Calculated properties

formula & space group & system & method & remark & result \\
\hline
CdMnCr₄Se₈ & F4̄3m & - & DFT-r2SCAN & - & site moments (Mn) 4.26 μB; site moments (Cr) 2.99 μB \\
Ba₅SeS₄ & Immm & - & DFT-HSE06 & - & electronic permittivity 4.36; refractive index 2.09; birefringence 0.000; reflectance below the gap 0.124; electronic polarisability 42.0 Å³ per formula unit \\
Hf₃MoC₂N₂ & R3̄m & - & MS-B86bl & - & calculated band gap 0.00 eV \\
RhZn₃ & Pmmn & - & DFT-r2SCAN & - & permittivity at 633 nm (ε1) -3.0; permittivity at 633 nm (ε2) 18 \\
SnB₂O₃F₂ & P31m & Sn vacancy defect, in the growth that favours it most & r²SCAN+rVV10 with HSE06 band edges & further charges may be stable & formation energy with Fermi level at valence band top (charge -1) 4.18 eV; formation energy with Fermi level at valence band top (charge -2) 5.34 eV \\
zirconium molybdate & C2/m & CB electrons & r²SCAN with spin–orbit coupling & - & highest power factor over relaxation time (with a coefficient of at least 100 microvolt per K, 300 K) 7.2 ×10¹⁰ W/(m K² s) \\
Hf₂ZrPdCu₂Al₃ & Amm2 & - & DFT-r2SCAN & - & field gradient Vzz (Hf) -18.9 ×10²¹ V/m²; field gradient's asymmetry (Hf) 0.31; quadrupole coupling size (Hf) 1540 MHz; highest NQR line (Hf) 327 MHz; field gradient Vzz (Zr) -7.71 ×10²¹ V/m²; field gradient's asymmetry (Zr) 0.44 \\
LaPN₂ & C2/c & - & DFT-HSE06 & - & calculated band gap 1.86 eV \\
Rb₃Tl₃CoBr₈ & R3̄m & - & r²SCAN+U+rVV10 & - & magnetic moment 0.20 μB per atom \\
Cs₂AgPmI₆ & P3̄m1 & - & r²SCAN+rVV10 shifted to the HSE06 gap & 4f levels left out & onset of direct absorption at 1 per μm 3.35 eV; calculated onset above band gap 0.06 eV; onset of direct absorption at 10 per μm 3.60 eV; direct absorption at 589 nm 0.00 per μm; efficiency of an ideal solar cell 0.5 μm thick by direct absorption 1.9 % \\
LaSbO & I4/mmm & - & DFT-r2SCAN & - & nearest neighbours (La–O) 2.43 Å; nearest neighbours (Sb–Sb) 3.04 Å \\
MnAu & P4/mmm & - & DFT-r2SCAN & - & root-mean-square Fermi velocity 8.04 10⁵ m/s; plasma frequency along a 5.75 eV; plasma frequency along b 5.75 eV; plasma frequency along c 6.25 eV \\
Y₆Ni₂Ru & Immm & - & DFT-r2SCAN & - & mean Bader basin volume (Y) 19.8 Å³; mean Bader basin volume (Ni) 25.4 Å³; mean Bader basin volume (Ru) 38.8 Å³ \\
hydrogenated amorphous silicon, with 10% H & - & substitutional B impurity at the Si site, mean over sites & DFT-r2SCAN & the same calculation in HSE06 failed its lab check in oxides; a learned potential made the glass & transition level above valence band (0/-1) 0.28 eV \\
La₂TaON₃ & Immm & - & DFT-r2SCAN & - & formation energy -2.02 eV per atom \\
AuVTe2 & R-3m & at 15 GPa & DFT-r2SCAN & doubtful & mean Fermi velocity 2.929 10⁵ m/s \\
SrHfGe₂O₇ & C2 & - & DFT-r2SCAN & - & hydrostatic bulk modulus 116 GPa \\
SnVO(PO₄) & P1̄ & - & r²SCAN+U and HSE06 & - & strongest infrared line 1045 cm-1; strongest infrared line's intensity 1486 km/mol; total infrared intensity 8553 km/mol; highest polar longitudinal frequency 1151 cm-1 \\
NiCrF₆ & R3̄ & at 300 K & r²SCAN+U & - & frequency below which heat is carried in 100 nm grains (50%) 81 cm-1; frequency below which heat is carried in 100 nm grains (90%) 209 cm-1 \\
ZrTi3B2 & P-1 & - & DFT-PBEsol & - & formation energy -0.53 eV per atom \\
211 MAX phase Ta₂AlC & - & - & DFT-r2SCAN & - & formation energy -0.59 eV per atom \\
Cu₅MgO₈ & I4̄m2 & - & r²SCAN+U & - & magnetic moment 0.00 μB per atom \\
BiGeF7 & P21 & electrons & r²SCAN with spin–orbit coupling & - & highest power factor over relaxation time (300 K) 3.6 ×10¹⁰ W/(m K² s); highest power factor over relaxation time (600 K) 9.5 ×10¹⁰ W/(m K² s); highest power factor over relaxation time (900 K) 15 ×10¹⁰ W/(m K² s) \\
ordered SnS₀.₅Se₁.₅ & P2/m & - & DFT (LDA) & - & calculated band gap 0.62 eV \\
Zr₄Fe₃Rh & Pmmm & - & DFT-r2SCAN & - & field gradient Vzz (Rh) 3.70 ×10²¹ V/m²; field gradient's asymmetry (Rh) 0.27 \\
Sc2InC & R-3m & - & DFT-r2SCAN & - & mean interband ε2 from 800 to 2500 nm 23 \\
Ba₂Sr₄As₃O₂ & I4/mmm & - & r²SCAN+rVV10 & - & mean Bader basin volume (Ba) 30.4 Å³; mean Bader basin volume (Sr) 19.0 Å³; mean Bader basin volume (As) 45.5 Å³; mean Bader basin volume (O) 18.0 Å³ \\
CrIr₅(010) surface & Cmmm & 22.7 Å film & mBEEF & - & magnetic moment 0.22 μB per atom \\
amorphous SiAlON (22.5 at.% Si, 13.8 at.% Al, 59.9 at.% O and 3.8 at.% N) & - & - & DFT-r2SCAN & a learned potential made the glass & static dielectric constant 5.308 \\
Nb4AgSnC2 & P-6m2 & - & DFT-r2SCAN & - & formation energy -0.36 eV per atom \\
In₂TeS₂ & I4₁md & neutral In vacancy defect, In-rich & r²SCAN+rVV10 & - & unrelaxed formation energy 5.25 eV; change of net moment 1 μB \\
Y₂Pd₃GaAl₄ & P4̄m2 & - & DFT-r2SCAN & - & absorption of a small sphere in water (400 to 700 nm) 25 μm²/μm³; absorption of a small sphere in water (700 to 1350 nm) 5.0 μm²/μm³ \\